CsF₆InMn (Imma) / r²SCAN+U / ΔE_hull: 0.0 meV atom⁻¹ / volumetric mass density: 4.19 g cm⁻³
GaTi₂Zn (P4/mmm), under biaxial strain of +3.6% in the (001) plane / AM05 / mean atomic volume: 15.3 Å³/atom